Calculated properties

Formula & Symmetry & Case & Functional & Remark & Result \\
\hline
AlBe9Fe6Nb3Sc5 & R3m & - & PBEsol & the magnetic order is undecided & largest atom-resolved magnetic moment 0.42 Bohr magnetons; magnetic polarization J 0.00 T; magnitude of the spin polarization at the Fermi level 0.00 %; energy of the lowest non-ferromagnetic order relative to the ferromagnetic state -1 meV per magnetic atom \\
lithium copper scandium telluride (LiCuSc2Te4) & I-42m & - & optB88-vdW & - & directional harmonic mean hole mass ⟨1/mh*⟩⁻¹ 1.259 m₀; Hill-averaged shear modulus GH 8.21 GPa; E_Hill 22.92 GPa; c11 43.56 GPa; c12 33.65 GPa \\
Mg9InSn2 intermetallic & P4/mmm & - & r²SCAN & - & unscreened plasma frequency 6.43 eV; √⟨v_F²⟩ 10.2 ×10⁵ m/s; bulk resistivity × electron mean free path 12.7 ×10⁻¹⁶ Ω m²; min. plasma freq. 6.09 eV; ωp,max 6.60 eV; ρλ along the most favorable axis 12.1 ×10⁻¹⁶ Ω m² \\
RbRhVCl6 & P312 & - & r2SCAN+U+rVV10 & - & energy above the convex hull 44 meV atom⁻¹; density ρ 3.04 g/cc \\
T′-La2CuO4 & I4/mmm & -2% biaxial strain in the (001) plane & r²SCAN & - & 300 K lattice-scattering resistivity in the basal plane 12.94 uOhm cm; dimensionless electron–phonon coupling λel-ph 0.143; mean free path of electrons at 300 K 21.32 nm \\
calcium cadmium arsenide (Ca2CdAs2) & Cmc21 & temperature: 300, mass of: Ca, mass: 87.6 & Boltzmann equation in r2SCAN+rVV10, with Ca's mass set to 87.6 & - & wave-like tunneling fraction of the lattice thermal conductivity at 300 K from the Boltzmann transport equation in r2SCAN with the mass of one element altered 8.00 %; four-phonon scattering fraction for heat-carrying modes at 300 K from the Boltzmann transport equation with r2SCAN and an altered atomic mass for one element 6.0 %; phonon MFP at 50% κL accumulation at 300 K from the r2SCAN BTE with the atomic mass of one element modified 30.1 nm; lattice thermal conductivity along the a axis at 300 K from the Boltzmann transport equation in r2SCAN with the atomic mass of one element changed 2.27 W/(m·K); κL along b at 300 K (r2SCAN, phonon BTE, modified mass for one element) 1.41 W/(m·K); κL along c at 300 K (r2SCAN BTE, mass of one atomic species changed) 1.64 W/(m·K) \\
molybdenum nitride (MoN2) & P-6m2 & (10-10) slab, Mo-terminated, with 2 N beneath, from the bulk band edges & HSE06 & - & CBM depth below vacuum 3.49 eV \\
orthorhombic SrCO3(001) with a tetragonal AlInP2(100) [zincblende (110)] overlayer & - & - & r2SCAN+rVV10 & - & work of separation 0.75 J/m2; closest atomic contact across the interface 1.83 Å; interface dipole 2.45 eV \\
Na2Si3P3 & C2/m & - & r2SCAN shifted to the HSE06 gap & - & theoretical E_onset − Eg 0.38 eV; direct absorption edge (α = 10 μm⁻¹) 2.85 eV; α at 589 nm (direct transitions only) 0.41 per μm; theoretical maximum power conversion efficiency of a 0.5 μm thick solar cell from direct absorption 14.5 % \\
Cr3Si-type RhNb3 & - & - & MS-PBEl & - & formation energy -0.32 eV atom⁻¹ \\
TlCrS2O8 & C2/m & - & r2SCAN+U & - & effective mass of electrons 8.50 m₀ \\
CoLiPO4 & C2/c & - & r2SCAN+U shifted to the HSE06 gap & - & direct absorption edge (α = 1 μm⁻¹) 4.93 eV; theoretical E_onset − Eg 0.33 eV; direct absorption edge (α = 10 μm⁻¹) 5.98 eV; α at 589 nm (direct transitions only) 0.00 per μm; theoretical maximum power conversion efficiency of a 0.5 μm thick solar cell from direct absorption 0.0 % \\
TaTc intermetallic & Pm-3m & - & r²SCAN & - & elastic constant C11 536 GPa; elastic constant C12 143 GPa; elastic constant C44 115 GPa \\
Rb2SnGe3O9 & P63/m & - & r²SCAN & - & Ge-site Vzz 8.63 ×10²¹ V/m²; EFG asymmetry (Ge) 0.87; absolute value of eQV_zz/h at the germanium nucleus 40.9 MHz; highest pure quadrupole resonance frequency of germanium 6.38 MHz \\
ferroelectric orthorhombic HfO2 & - & strontium-aluminum pair (Sr_Hf–Al_Hf) & PBE0 & the host may rearrange around Al_Hf–Sr_Hf(0); the host may rearrange around Al_Hf–Sr_Hf(-1) & E(−1/0) - E_VBM 1.17 eV \\
UBa2Na2O2S4 & P-1 & sulfur-site nitrogen, site 2i at 0.1 0.2 0.62 & HSE06 & - & E(0/+1) - E_VBM 0.17 eV; E_CBM - E(0/+1) 2.38 eV; E(−1/0) - E_VBM 0.77 eV; E_CBM - E(−1/0) 1.78 eV \\
hexagonal MoSe2(0001) with an olivine-type BeAl2O4(101) overlayer & - & - & r2SCAN+rVV10 & - & work of separation 0.426 J/m2; closest atomic contact across the interface 2.40 Å; interface dipole 0.206 eV \\
titanium zinc antimonide (Ti5ZnSb3) & P63/mcm & - & r²SCAN & - & reflectance (λ = 450 nm) 39 %; reflectance (λ = 550 nm) 47 %; reflectance (λ = 633 nm) 50 %; reflectance (λ = 650 nm) 51 % \\
yttrium gallium germanide (YGaGe) & P63/mmc & on the lattice of YSiGe & HSE06 & - & theoretical band gap 0.00 eV \\
nickel aluminum germanide (Ni4Al3Ge) & R3 & - & r²SCAN & - & mean Bader effective charge QB of Ni -1.37 e; mean Bader effective charge QB of Al 1.88 e; mean Bader effective charge QB of Ge -0.17 e \\
Y4GeO8 & Pnma & yttrium self-interstitial & r2SCAN with HSE06 band edges & further charges may be stable & E(+1/+3) - E_VBM 2.52 eV; E_CBM - E(+1/+3) 2.48 eV \\
Im-3m Li(110) on Pm-3m TmAu(110) & - & - & r2SCAN+rVV10 & - & work of separation 1.57 J/m2; closest atomic contact across the interface 2.78 Å; contact potential difference -0.373 eV \\
CsAuH3 & I4/mmm & - & BEEF-vdW & doubtful: it includes the strain energy of another functional's geometry & formation energy -0.16 eV atom⁻¹ \\
Co3OF5 & P-1 & - & r2SCAN+U & - & absolute difference between majority- and minority-spin VBM energies 0.10 eV; E_CBM(opposite spin) − E_CBM 2.25 eV \\